Task: estimate the DFT-r2SCAN result for Mn₁₀ZnN₈ in C2/m, no. 12.
Answer: Fermi-level DOS projected onto Zn 3d orbitals (per eV per Zn atom) 0.014, Fermi-level DOS projected onto Mn 3d orbitals (per eV per Mn atom) 0.45 and Fermi-level DOS projected onto N 2p orbitals (per eV per N atom) 0.15

Task: estimate the DFT-r2SCAN result for Mg2Pt9Sn in P4/mmm.
Answer: Fermi-level DOS projected onto Pt 5d orbitals (per eV per Pt atom) 0.79, Fermi-level DOS projected onto Sn 5s orbitals (per eV per Sn atom) 0.14 and Fermi-level DOS projected onto Sn 5p orbitals (per eV per Sn atom) 0.19

Q: What does DFT-r2SCAN give for InRuSc₃ in Fmmm, no. 69?
A: The Fermi-level DOS projected onto Sc 3d orbitals (per eV per Sc atom) is 0.65, the Fermi-level DOS projected onto Ru 4d orbitals (per eV per Ru atom) is 0.18, the Fermi-level DOS projected onto In 5s orbitals (per eV per In atom) is 0.028 and the Fermi-level DOS projected onto In 5p orbitals (per eV per In atom) is 0.28.

Task: estimate the DFT-r2SCAN result for Ir₃Sc₃Ge₂Si in P6̄2m, no. 189.
Answer: Fermi-level DOS projected onto Sc 3d orbitals (per eV per Sc atom) 0.29, Fermi-level DOS projected onto Ir 5d orbitals (per eV per Ir atom) 0.25, Fermi-level DOS projected onto Ge 4s orbitals (per eV per Ge atom) 0.004, Fermi-level DOS projected onto Ge 4p orbitals (per eV per Ge atom) 0.097 and Fermi-level DOS projected onto Si 3p orbitals (per eV per Si atom) 0.21

Task: estimate the DFT-r2SCAN result for LaGe₃ in R3̄m, no. 166.
Answer: Fermi-level DOS projected onto La 5d orbitals (per eV per La atom) 0.36, Fermi-level DOS projected onto La 4f orbitals (per eV per La atom) 0.17, Fermi-level DOS projected onto Ge 4s orbitals (per eV per Ge atom) 0.051 and Fermi-level DOS projected onto Ge 4p orbitals (per eV per Ge atom) 0.32

Q: What does DFT-r2SCAN give for SnCoLa₄ in C2/m, no. 12?
A: The Fermi-level DOS projected onto La 5d orbitals (per eV per La atom) is 0.73, the Fermi-level DOS projected onto La 4f orbitals (per eV per La atom) is 0.084, the Fermi-level DOS projected onto Co 3d orbitals (per eV per Co atom) is 0.34, the Fermi-level DOS projected onto Sn 5s orbitals (per eV per Sn atom) is 0.013 and the Fermi-level DOS projected onto Sn 5p orbitals (per eV per Sn atom) is 0.18.

Q: What does DFT-r2SCAN give for Ta₆TiC₃S₆ in C2/m, no. 12?
A: The Fermi-level DOS projected onto Ti 3d orbitals (per eV per Ti atom) is 1.75, the Fermi-level DOS projected onto Ta 5d orbitals (per eV per Ta atom) is 0.39, the Fermi-level DOS projected onto C 2p orbitals (per eV per C atom) is 0.061 and the Fermi-level DOS projected onto S 3p orbitals (per eV per S atom) is 0.10.

Task: estimate the DFT-r2SCAN result for Y2Ag3Zn in Pmm2.
Answer: Fermi-level DOS projected onto Y 4d orbitals (per eV per Y atom) 1.15, Fermi-level DOS projected onto Ag 4d orbitals (per eV per Ag atom) 0.043 and Fermi-level DOS projected onto Zn 3d orbitals (per eV per Zn atom) 0.008

Q: What does DFT-r2SCAN give for Pt₈Y₂P in Amm2, no. 38?
A: The Fermi-level DOS projected onto Y 4d orbitals (per eV per Y atom) is 0.31, the Fermi-level DOS projected onto Pt 5d orbitals (per eV per Pt atom) is 0.30 and the Fermi-level DOS projected onto P 3p orbitals (per eV per P atom) is 0.23.

Q: What does DFT-r2SCAN give for Sn₂Ba in P3̄m1, no. 164?
A: The Fermi-level DOS projected onto Ba 5d orbitals (per eV per Ba atom) is 0.043, the Fermi-level DOS projected onto Sn 5s orbitals (per eV per Sn atom) is 0.007 and the Fermi-level DOS projected onto Sn 5p orbitals (per eV per Sn atom) is 0.021.

Q: What does DFT-r2SCAN give for MgCa₄ in I4/m, no. 87?
A: The Fermi-level DOS projected onto Ca 3d orbitals (per eV per Ca atom) is 0.83.

Task: estimate the DFT-r2SCAN result for IrTiLa in P4/nmm, no. 129.
Answer: Fermi-level DOS projected onto La 5d orbitals (per eV per La atom) 1.38, Fermi-level DOS projected onto La 4f orbitals (per eV per La atom) 0.14, Fermi-level DOS projected onto Ti 3d orbitals (per eV per Ti atom) 1.30 and Fermi-level DOS projected onto Ir 5d orbitals (per eV per Ir atom) 0.33